Computed values

non-crystalline (Bi2O3)0.484(HfO2)0.361(Nb2O5)0.156; r2SCAN with HSE06's shift (remark: a learned potential made the glass); theoretical E_g (Tauc): 3.702 eV; refractive index at 633 nm: 2.306
MnNa3K3I8 [R-3m, rhombohedral]; r2SCAN+U+rVV10; ⟨q_Bader⟩(K): 0.82 e; ⟨q_Bader⟩(Na): 0.87 e; ⟨q_Bader⟩(Mn): 1.24 e; ⟨q_Bader⟩(I): -0.79 e
Nd5Si3C [P63/mcm]; DFT (r2SCAN); neodymium 5d density of states at the Fermi energy per eV per neodymium atom: 0.84; silicon 3p density of states at the Fermi energy per eV per silicon atom: 0.95; carbon 2p density of states at the Fermi energy per eV per carbon atom: 0.97
PtCo3 [C2/m, monoclinic]; DFT (r2SCAN); cobalt 3d density of states at the Fermi energy per eV per cobalt atom: 0.74; platinum 5d density of states at the Fermi energy per eV per platinum atom: 0.32
Ga4PSb3 [P3m1, trigonal]; DFT (PBEsol); D(E) averaged from about 0.2 eV below to about 0.2 eV above E_F: 0.055 states/eV per atom
AlGa2 [C2/m, monoclinic]; DFT (r2SCAN); ħω_p (intraband, unscreened): 10.77 eV; energy of the lowest-lying plasmon: 14.43 eV; Q_LSP (−ε′/ε″) at 633 nm: 1.4; solar energy absorption of an opaque layer: 13 %; light transmittance τ_v of a 10 nm layer: 7 %; bandwidth of hyperbolic dispersion: 0.00 eV
thallous thiocarbonate [C2/c, monoclinic]; r2SCAN+rVV10; G: 8.3 GPa; elastic modulus (E): 21.9 GPa; Poisson ratio (ν): 0.32; D_calc: 6.04 g/cm^3; bulk modulus (K): 18.5 GPa; universal anisotropy index A^U: 2.0
strontium titanate (110) deposited on rhombohedral barium titanate (11-20); r2SCAN+rVV10 with HSE06 band edges; VBM of SrTiO3 relative to BaTiO3: 0.04 eV; CBM of SrTiO3 relative to BaTiO3: -0.29 eV [observed: the interface of SrTiO3 with BaTiO3: valence band offset = 0 eV (in size)]
Mg2Li3BrO6 [C2/m, monoclinic]; DFT (r2SCAN); energy above the convex hull: 109 meV per atom; cohesion energy: 3.90 eV atom⁻¹; D_calc: 3.63 g/cm^3
MnAgH2Cl8 [C2/m, monoclinic]; r2SCAN+U+rVV10; energy separation to the next valence band of the same spin: 0.00 eV
AlCrF6 [P4/mmm, tetragonal], P4/mmm ordered phase, 33% dissimilar pairs; LDA+U; magnetic moment: 0.38 μ_B/atom
non-crystalline Ge26Se61S13 (at.%); r2SCAN+rVV10 (remark: a learned potential made the glass); ε_∞: 5.84; total static dielectric constant: 7.93
hexagonal tungsten silicide; DFT (r2SCAN); cell parameter a: 4.582 Å; unit-cell edge length c: 6.611 Å; D_calc: 9.948 g/cm^3; average nearest-neighbor distance: 2.564 Å; minimum first-shell distance around W: 2.577 Å; longest W–neighbour distance in the first coordination sphere: 2.670 Å [observed: a = 4.614, c = 6.414 Å (hexagonal), density = 10.12 g/cm³ (CrSi2 type (C40), X-ray density)]
NdBrF2 [R-3m, rhombohedral]; r2SCAN+rVV10; effective mass of conduction electrons within the a–b plane: 2.0 m_0; effective electron mass in the c direction: 3.7 m_0
PuMgTlBr6 [P-31c, trigonal]; r2SCAN+U; energy above the convex hull: 31 meV per atom; D_calc: 4.87 g/cm^3
HfMgN2 [R-3m, rhombohedral], for T = 600 K; DFT (r2SCAN); phonon thermal conductivity (κ_ph): 8.1 W/(m·K); k_L (no isotope scattering): 8.1 W/(m·K); κ_ph with boundary scattering for 100 nm grains: 5.9 W/(m·K); lattice component of thermal diffusivity: 2.4 mm²/s; C_V/V: 3.43 MJ/(m³ K); anharmonic phonon linewidth as a percentage of phonon frequency (weighted by heat capacity): 4.4
Mn2PO4Cl [Pna21, orthorhombic]; r2SCAN+U; m_e*: 0.46 m_0
C10H6CdN10O6 [C2/c, monoclinic]; r2SCAN+rVV10; energy above the convex hull: 535 meV per atom; cohesion energy: 4.79 eV atom⁻¹; D_calc: 2.15 g/cm^3
HgLi2SiTe4 [I-42m, tetragonal]; hybrid DFT (HSE06); theoretical E_gap: 1.62 eV
LuTiZr6 [P-6m2]; SCAN; D(E) averaged from about 0.2 eV below to about 0.2 eV above E_F: 0.727 states/eV per atom
Na2InGaS4 [I-4]; DFT (r2SCAN); lowest ω_opt(Γ) (< 0 if imaginary): 89.83 1/cm; ⟨ε_∞⟩: 4.236; directionally averaged long-wavelength refractive index: 2.058; refractive index difference n_e − n_o: 0.012
La2RuZnC [P4/mmm]; DFT (r2SCAN); G: 42.4 GPa; elastic modulus (E): 111 GPa; Poisson ratio (ν): 0.30; D_calc: 6.83 g/cm^3; bulk modulus (K): 89.6 GPa; universal anisotropy index A^U: 2.9
Ag4Ca3Si2 [C2/m, monoclinic]; DFT (r2SCAN); N(E_F): 0.52 per eV per atom
CoTbSi [P4/nmm, tetragonal]; DFT (r2SCAN) (remark: metallic, and in good metals electrons carry most of the heat); B/G: 1.63; longitudinal speed of sound: 4.70 km/s; shear wave velocity: 2.73 km/s; average elastic wave velocity v_m: 3.03 km/s; Debye temperature: 347 K; minimum lattice contribution to the thermal conductivity: 0.84 W/(m·K)